DFT results

* Al12 Mo1 Ti2 W1 [I4/mmm]: PET-MAD-S 1.6 (machine-learned potential) bulk modulus B 116 GPa
* half-Heusler FeZrTe: r2SCAN density ρ 8.21 g/cc, formation energy ΔE_cp relative to the most competing phases 250 meV/atom, atomization energy per atom 4.65 eV atom⁻¹
* Cd1 Pd2 Zr1 (110) surface [Fm-3m]: r2SCAN surface energy σ 1.42 J/m^2
* Cs2 O3 Pb1 [Cmc2_1]: TPSS V/N 23.4 Å³ per atom
* Pb1 S2 Sc1 [P4/mmm]: PBEsol mean density of states in a window of roughly ±0.4 eV centred on E_F 0.520 states/eV per atom, G_VRH 31.70 GPa, isotropic Young's modulus in the Voigt–Reuss–Hill (VRH) scheme 83.33 GPa, maximum phonon frequency at Γ (simulation cell) 239.8 cm⁻¹, excess enthalpy over a mechanical mixture of Fm-3m ScS and Fm-3m PbS 264.4 meV/atom, ν_H 0.315
* L12 ScPt3 [Pm-3m], compare: mixture: RPBE against the same mixture RPBE energy relative to the mixture of competing phases -122 meV/atom
* Cl2 Ru6 Sc7 [I4/mmm]: r²SCAN+rVV10, from the Fermi surface ⟨ħω_p⟩ 4.30 eV
* ordered Zr0.25Ti0.75H [Fm-3m]: r2SCAN density ρ 4.62 g/cc, atomization energy per atom 4.00 eV atom⁻¹, DOS(E_F) 0.767 per eV per atom
* Cl4 Li2 Mg1 [Pc]: PBEsol largest e_33 over all crystal orientations 0.36 C m⁻², d_33,max 28.7 pC/N, maximum longitudinal piezoelectric voltage coefficient 529.2 mV m/N, largest shear piezoelectric strain constant 38.6 pC/N, hydrostatic piezoelectric strain constant 5.7 pC/N, max. k_t² 15.5 %
* RbNa2 [P4/nmm]: vdW-DF3-opt2 density ρ 1.39 g/cc, formation energy ΔE_cp relative to the most competing phases 39 meV/atom, DOS(E_F) 0.66 per eV per atom
* KSeH [P21/m]: DD-RSH-CAM with spin-orbit coupling calculated DD-RSH-CAM minimum direct gap minus fundamental gap 0.00 eV
* Hf1 S1 Se1 [R3m]: r²SCAN+D4 V/N 24.8 Å³ per atom
* CsVTeO6 [Ima2]: r²SCAN+U E_form -1.88 eV atom⁻¹
* C1 In2 N1 Sc6 [Fm-3m]: LDA mean density of states in a window of roughly ±0.4 eV centred on E_F 0.350 states/eV per atom
* KNaHg2F6 [Pmc21]: r2SCAN calculated bandgap 1.70 eV
* Al1 Ga1 In1 P3 [P3m1], uniaxial strain ∥ [0001]: +0.8%: PET-OMAD-S+D3(BJ) (machine-learned potential) V/N 21.4 Å³ per atom